DFT results

DFT (PBEsol) predicts that AlTi7 in P4/mmm, #123 has a basal-plane resistivity due to electron-phonon scattering at 300 K of 77.88 μΩ·cm, a phonon-limited resistivity along the c axis at 300 K of 146.4 μΩ·cm, a λ of 0.673 and an electron mean free path (EMFP) at 300 K of 1.613 nm. r2SCAN meta-GGA predicts that AsCrS in Pca2_1, #29 has an elastic stiffness constant C44 of 58.7 GPa, an elastic stiffness constant C55 of 56.6 GPa and an elastic stiffness constant C66 of 58.5 GPa. r2SCAN+U gives CrO6SbZr in P4_2nm, #102 (at 600 K) a cubic force at classical thermal amplitudes (% of harmonic) of 18, a percent of heat-carrying phonon scattering due to four-phonon processes of 6 and a percentage contribution of tunneling to thermal conductivity of 8. r2SCAN+rVV10 predicts that the interface between W(110) and TaN-terminated TaN(10−11) (tungsten carbide type) has an ideal work of separation of 4.62 J/m2, a metal–substrate work of adhesion Wa (not exceeding 2σ_metal) of 4.62 J/m2, a contact angle of 80 ° and an equilibrium interfacial distance d0 of 1.96 Å. SevenNet-l3i5 (machine-learned potential) predicts that TiAu2Zn in P4/mmm has a B0 of 102 GPa. r2SCAN meta-GGA gives AcGaPd in P-6m2, #187 a CIELAB lightness L* of 84, a CIE a* of -4, a b* coordinate in CIELAB colour space of 24 and a C*ab of 24. AM05 predicts that CoNi2Ga3 in P4/mmm has a lowest optical-branch frequency at the BZ center (negative for an imaginary mode) of 112.2 cm⁻¹. r2SCAN+rVV10 predicts that YPSe2S2 in P-1 has a band gap pressure coefficient of -123 meV/GPa, a calculated bandgap volume deformation potential αV of 2.23 eV, a calculated volume deformation potential of the minimum direct band gap of 2.37 eV and a bulk modulus of 18.1 GPa.